* SnPbTe<sub>2</sub> [R-3m]: r2SCAN + SOC (remark: The undoped crystal's own electrons and holes change the coefficient by 10 μV/K or more up to 10¹⁸ per cm³ at 300 K, up to 10¹⁹ at 600 K and up to 10²⁰ at 900 K, and the second set's often at heavier doping and lower temperature too. Those values hang on the gap, and on giving electrons and holes the same relaxation time. r2SCAN usually makes a gap too narrow. HSE06 gives these bands a gap of 0.06 eV) undoped conductivity over relaxation time (300 K) 0.56 ×10¹⁸ per Ω m s, undoped conductivity over relaxation time (600 K) 2.6 ×10¹⁸ per Ω m s, undoped conductivity over relaxation time (900 K) 7.1 ×10¹⁸ per Ω m s
* beta-VAgO<sub>3</sub> [Cm]: r2SCAN + SOC (remark: The holes are so heavy that they may hop rather than move in bands, which the calculation assumes) undoped conductivity over relaxation time (900 K) 0.00028 ×10¹⁸ per Ω m s
* As<sub>2</sub>Se<sub>2</sub>S [C2/m]: r2SCAN + SOC (remark: The undoped crystal's own electrons and holes change the coefficient by 10 μV/K or more up to 10¹⁸ per cm³ at 600 K and up to 10¹⁹ at 900 K, and the second set's often at heavier doping and lower temperature too. Those values, of which some even have their sign reversed, hang on the gap, and on giving electrons and holes the same relaxation time. r2SCAN usually makes a gap too narrow. HSE06 gives these bands a gap of 1.08 eV) undoped conductivity over relaxation time (600 K) 0.0063 ×10¹⁸ per Ω m s, undoped conductivity over relaxation time (900 K) 0.14 ×10¹⁸ per Ω m s
* K<sub>3</sub>SbSe<sub>4</sub> [R3c]: r2SCAN + SOC undoped conductivity over relaxation time (900 K) 0.00012 ×10¹⁸ per Ω m s
* CuPSe<sub>4</sub> [C2/c]: r2SCAN + SOC (remark: The undoped crystal's own electrons and holes change the coefficient by 10 μV/K or more up to 10¹⁸ per cm³ at 600 K and up to 10²⁰ at 900 K, and the second set's often at heavier doping and lower temperature too. Those values, of which some even have their sign reversed, hang on the gap, and on giving electrons and holes the same relaxation time. r2SCAN usually makes a gap too narrow. HSE06 gives these bands a gap of 1.24 eV) undoped conductivity over relaxation time (600 K) 0.014 ×10¹⁸ per Ω m s, undoped conductivity over relaxation time (900 K) 0.23 ×10¹⁸ per Ω m s
* Ti<sub>2</sub>La<sub>2</sub>O<sub>5</sub>S<sub>2</sub> [I4/mmm]: r2SCAN + SOC (remark: The undoped crystal's own electrons and holes change the coefficient by 10 μV/K or more up to 10¹⁸ per cm³ at 900 K, and the second set's often at heavier doping and lower temperature too. Those values hang on the gap, and on giving electrons and holes the same relaxation time. r2SCAN usually makes a gap too narrow. HSE06 gives these bands a gap of 1.98 eV) undoped conductivity over relaxation time (600 K) 8.5e-05 ×10¹⁸ per Ω m s, undoped conductivity over relaxation time (900 K) 0.0065 ×10¹⁸ per Ω m s
* anti-Ruddlesden-Popper Ba<sub>4</sub>Sb<sub>2</sub>O [I4/mmm]: r2SCAN + SOC (remark: The undoped crystal's own electrons and holes change the coefficient by 10 μV/K or more up to 10¹⁸ per cm³ at 900 K, and the second set's often at heavier doping and lower temperature too. Those values hang on the gap, and on giving electrons and holes the same relaxation time. r2SCAN usually makes a gap too narrow. HSE06 gives these bands a gap of 0.95 eV) undoped conductivity over relaxation time (a, 600 K) 0.0029 ×10¹⁸ per Ω m s, undoped conductivity over relaxation time (a, 900 K) 0.059 ×10¹⁸ per Ω m s, undoped conductivity over relaxation time (c, 600 K) 0.00046 ×10¹⁸ per Ω m s, undoped conductivity over relaxation time (c, 900 K) 0.010 ×10¹⁸ per Ω m s
* Ga<sub>13</sub>Nb<sub>5</sub> [Cmmm]: r2SCAN + SOC (remark: The undoped crystal's own electrons and holes change the coefficient by 10 μV/K or more up to 10²¹ per cm³ at 300 K, up to 10²¹ at 600 K and up to 10²¹ at 900 K, and the second set's often at heavier doping and lower temperature too. Those values hang on the overlap, and on giving electrons and holes the same relaxation time. HSE06 gives these bands no gap) undoped conductivity over relaxation time (300 K) 160 ×10¹⁸ per Ω m s, undoped conductivity over relaxation time (600 K) 160 ×10¹⁸ per Ω m s, undoped conductivity over relaxation time (900 K) 150 ×10¹⁸ per Ω m s
* AuBiOS [C2/m]: r2SCAN + SOC (remark: The undoped crystal's own electrons and holes change the coefficient by 10 μV/K or more up to 10²⁰ per cm³ at 300 K, up to 10²⁰ at 600 K and up to 10²⁰ at 900 K, and the second set's often at heavier doping and lower temperature too. Those values hang on the overlap, and on giving electrons and holes the same relaxation time. r2SCAN can close a real gap. HSE06 gives these bands a gap of 0.03 eV) undoped conductivity over relaxation time (best conducting, 300 K) 22 ×10¹⁸ per Ω m s, undoped conductivity over relaxation time (best conducting, 600 K) 25 ×10¹⁸ per Ω m s, undoped conductivity over relaxation time (best conducting, 900 K) 28 ×10¹⁸ per Ω m s, undoped conductivity over relaxation time (second, 300 K) 11 ×10¹⁸ per Ω m s, undoped conductivity over relaxation time (second, 600 K) 13 ×10¹⁸ per Ω m s, undoped conductivity over relaxation time (second, 900 K) 16 ×10¹⁸ per Ω m s
* Ag<sub>2</sub>CaGeSe<sub>4</sub> [I222]: HSE06 + SOC undoped conductivity over relaxation time (c, 300 K) 5.5e-06 ×10¹⁸ per Ω m s, undoped conductivity over relaxation time (c, 600 K) 0.0073 ×10¹⁸ per Ω m s, undoped conductivity over relaxation time (c, 900 K) 0.11 ×10¹⁸ per Ω m s
* Y<sub>2</sub>SrS<sub>4</sub> [Cmcm]: r2SCAN + SOC undoped conductivity over relaxation time (900 K) 0.00018 ×10¹⁸ per Ω m s
* Ba<sub>3</sub>IrC<sub>3</sub>N<sub>3</sub> [P6<sub>3</sub>/m]: r2SCAN + SOC (remark: The undoped crystal's own electrons and holes change the coefficient by 10 μV/K or more up to 10¹⁸ per cm³ at 600 K and up to 10¹⁹ at 900 K, and the second set's often at heavier doping and lower temperature too. Those values, of which some even have their sign reversed, hang on the gap, and on giving electrons and holes the same relaxation time. r2SCAN usually makes a gap too narrow. HSE06 gives these bands a gap of 1.15 eV) undoped conductivity over relaxation time (a, 600 K) 0.012 ×10¹⁸ per Ω m s, undoped conductivity over relaxation time (a, 900 K) 0.19 ×10¹⁸ per Ω m s, undoped conductivity over relaxation time (c, 600 K) 0.010 ×10¹⁸ per Ω m s, undoped conductivity over relaxation time (c, 900 K) 0.16 ×10¹⁸ per Ω m s
* Li<sub>2</sub>Si [R-3m]: HSE06 + SOC undoped conductivity over relaxation time (300 K) 390 ×10¹⁸ per Ω m s, undoped conductivity over relaxation time (600 K) 390 ×10¹⁸ per Ω m s, undoped conductivity over relaxation time (900 K) 390 ×10¹⁸ per Ω m s
* BiYS<sub>3</sub> [P2<sub>1</sub>/m]: HSE06 + SOC undoped conductivity over relaxation time (best conducting, 900 K) 0.00013 ×10¹⁸ per Ω m s, undoped conductivity over relaxation time (second, 900 K) 0.00011 ×10¹⁸ per Ω m s, undoped conductivity over relaxation time (third, 900 K) 3.5e-05 ×10¹⁸ per Ω m s
* Sn<sub>3</sub>BaTe<sub>4</sub> [Cmmm]: HSE06 + SOC undoped conductivity over relaxation time (c, 300 K) 0.00021 ×10¹⁸ per Ω m s, undoped conductivity over relaxation time (c, 600 K) 0.036 ×10¹⁸ per Ω m s, undoped conductivity over relaxation time (c, 900 K) 0.32 ×10¹⁸ per Ω m s
* ScAgP<sub>2</sub>Se<sub>6</sub> [P-31c]: r2SCAN + SOC undoped conductivity over relaxation time (900 K) 0.00035 ×10¹⁸ per Ω m s
* Cu2ZnSnSeS3 [P1]: HSE06 + SOC undoped conductivity over relaxation time (best conducting, 600 K) 6.1e-05 ×10¹⁸ per Ω m s, undoped conductivity over relaxation time (best conducting, 900 K) 0.0050 ×10¹⁸ per Ω m s, undoped conductivity over relaxation time (second, 600 K) 5.4e-05 ×10¹⁸ per Ω m s, undoped conductivity over relaxation time (second, 900 K) 0.0046 ×10¹⁸ per Ω m s, undoped conductivity over relaxation time (third, 600 K) 5.1e-05 ×10¹⁸ per Ω m s, undoped conductivity over relaxation time (third, 900 K) 0.0043 ×10¹⁸ per Ω m s
* In<sub>2</sub>AgSbTe<sub>2</sub> [Cmc2<sub>1</sub>]: r2SCAN + SOC (remark: The undoped crystal's own electrons and holes change the coefficient by 10 μV/K or more up to 10¹⁸ per cm³ at 300 K, up to 10¹⁹ at 600 K and up to 10²⁰ at 900 K, and the second set's often at heavier doping and lower temperature too. Those values, of which some even have their sign reversed, hang on the gap, and on giving electrons and holes the same relaxation time. r2SCAN usually makes a gap too narrow. HSE06 gives these bands a gap of 0.35 eV) undoped conductivity over relaxation time (300 K) 0.047 ×10¹⁸ per Ω m s, undoped conductivity over relaxation time (600 K) 0.60 ×10¹⁸ per Ω m s, undoped conductivity over relaxation time (900 K) 1.6 ×10¹⁸ per Ω m s
* AgGeSiP<sub>3</sub> [Cm]: HSE06 + SOC undoped conductivity over relaxation time (300 K) 0.0053 ×10¹⁸ per Ω m s, undoped conductivity over relaxation time (600 K) 0.34 ×10¹⁸ per Ω m s, undoped conductivity over relaxation time (900 K) 1.8 ×10¹⁸ per Ω m s
* CaSr<sub>2</sub>P<sub>2</sub> [Cmc2<sub>1</sub>]: r2SCAN + SOC undoped conductivity over relaxation time (900 K) 0.00013 ×10¹⁸ per Ω m s
* HgMgSe<sub>2</sub> [P3m1]: r2SCAN + SOC (remark: The undoped crystal's own electrons and holes change the coefficient by 10 μV/K or more up to 10¹⁸ per cm³ at 600 K and up to 10¹⁹ at 900 K, and the second set's often at heavier doping and lower temperature too. Those values, of which some even have their sign reversed, hang on the gap, and on giving electrons and holes the same relaxation time. r2SCAN usually makes a gap too narrow. HSE06 gives these bands a gap of 1.03 eV) undoped conductivity over relaxation time (600 K) 0.0090 ×10¹⁸ per Ω m s, undoped conductivity over relaxation time (900 K) 0.13 ×10¹⁸ per Ω m s
* YAgTe2 [P-421m]: HSE06 + SOC undoped conductivity over relaxation time (900 K) 0.0013 ×10¹⁸ per Ω m s
* TiSc<sub>3</sub>Ag<sub>3</sub>S<sub>8</sub> [R-3m]: HSE06 + SOC undoped conductivity over relaxation time (a, 900 K) 0.0010 ×10¹⁸ per Ω m s, undoped conductivity over relaxation time (c, 900 K) 0.00075 ×10¹⁸ per Ω m s
* MgGe2Se3 [Immm]: HSE06 + SOC undoped conductivity over relaxation time (600 K) 0.0018 ×10¹⁸ per Ω m s, undoped conductivity over relaxation time (900 K) 0.064 ×10¹⁸ per Ω m s
* TiAg<sub>3</sub>Y<sub>3</sub>S<sub>8</sub> [R-3m]: r2SCAN + SOC (remark: The undoped crystal's own electrons and holes change the coefficient by 10 μV/K or more up to 10¹⁹ per cm³ at 900 K, and the second set's often at heavier doping and lower temperature too. Those values hang on the gap, and on giving electrons and holes the same relaxation time. r2SCAN usually makes a gap too narrow. HSE06 gives these bands a gap of 1.70 eV) undoped conductivity over relaxation time (600 K) 0.0045 ×10¹⁸ per Ω m s, undoped conductivity over relaxation time (900 K) 0.13 ×10¹⁸ per Ω m s
* rock salt ScAs [Fm-3m]: r2SCAN + SOC (remark: The undoped crystal's own electrons and holes change the coefficient by 10 μV/K or more up to 10²¹ per cm³ at 300 K, up to 10²¹ at 600 K and up to 10²¹ at 900 K, and the second set's often at heavier doping and lower temperature too. Those values, of which some even have their sign reversed, hang on the overlap, and on giving electrons and holes the same relaxation time. r2SCAN can close a real gap. HSE06 gives these bands no gap) undoped conductivity over relaxation time (300 K) 140 ×10¹⁸ per Ω m s, undoped conductivity over relaxation time (600 K) 140 ×10¹⁸ per Ω m s, undoped conductivity over relaxation time (900 K) 140 ×10¹⁸ per Ω m s
* PdNiSi [P-62m]: r2SCAN + SOC (remark: The undoped crystal's own electrons and holes change the coefficient by 10 μV/K or more up to 10²¹ per cm³ at 300 K, up to 10²¹ at 600 K and up to 10²¹ at 900 K, and the second set's often at heavier doping and lower temperature too. Those values hang on the overlap, and on giving electrons and holes the same relaxation time) undoped conductivity over relaxation time (a, 300 K) 260 ×10¹⁸ per Ω m s, undoped conductivity over relaxation time (a, 600 K) 260 ×10¹⁸ per Ω m s, undoped conductivity over relaxation time (a, 900 K) 270 ×10¹⁸ per Ω m s, undoped conductivity over relaxation time (c, 300 K) 320 ×10¹⁸ per Ω m s, undoped conductivity over relaxation time (c, 600 K) 310 ×10¹⁸ per Ω m s, undoped conductivity over relaxation time (c, 900 K) 300 ×10¹⁸ per Ω m s
* Bi<sub>2</sub>TeS<sub>5</sub> [Cmcm]: r2SCAN + SOC (remark: The undoped crystal's own electrons and holes change the coefficient by 10 μV/K or more up to 10¹⁹ per cm³ at 600 K and up to 10²⁰ at 900 K, and the second set's often at heavier doping and lower temperature too. Those values, of which some even have their sign reversed, hang on the gap, and on giving electrons and holes the same relaxation time. r2SCAN usually makes a gap too narrow. HSE06 gives these bands a gap of 0.59 eV) undoped conductivity over relaxation time (c, 300 K) 0.00092 ×10¹⁸ per Ω m s, undoped conductivity over relaxation time (c, 600 K) 0.094 ×10¹⁸ per Ω m s, undoped conductivity over relaxation time (c, 900 K) 0.48 ×10¹⁸ per Ω m s
* Ba2BiInO6 [Fm-3m]: HSE06 + SOC undoped conductivity over relaxation time (600 K) 0.0019 ×10¹⁸ per Ω m s, undoped conductivity over relaxation time (900 K) 0.065 ×10¹⁸ per Ω m s
* rock salt YP: r2SCAN + SOC (remark: The undoped crystal's own electrons and holes change the coefficient by 10 μV/K or more up to 10²⁰ per cm³ at 300 K, up to 10²⁰ at 600 K and up to 10²¹ at 900 K, and the second set's often at heavier doping and lower temperature too. Those values, of which some even have their sign reversed, hang on the overlap, and on giving electrons and holes the same relaxation time. r2SCAN can close a real gap. HSE06 gives these bands no gap) undoped conductivity over relaxation time (300 K) 58 ×10¹⁸ per Ω m s, undoped conductivity over relaxation time (600 K) 60 ×10¹⁸ per Ω m s, undoped conductivity over relaxation time (900 K) 63 ×10¹⁸ per Ω m s
* CdSiAsP [I2<sub>1</sub>2<sub>1</sub>2<sub>1</sub>]: HSE06 + SOC undoped conductivity over relaxation time (900 K) 5.9e-05 ×10¹⁸ per Ω m s
* Ir<sub>5</sub>Mg<sub>2</sub>SiB<sub>2</sub> [P4/mbm]: HSE06 + SOC undoped conductivity over relaxation time (a, 300 K) 200 ×10¹⁸ per Ω m s, undoped conductivity over relaxation time (a, 600 K) 200 ×10¹⁸ per Ω m s, undoped conductivity over relaxation time (a, 900 K) 200 ×10¹⁸ per Ω m s, undoped conductivity over relaxation time (c, 300 K) 470 ×10¹⁸ per Ω m s, undoped conductivity over relaxation time (c, 600 K) 470 ×10¹⁸ per Ω m s, undoped conductivity over relaxation time (c, 900 K) 460 ×10¹⁸ per Ω m s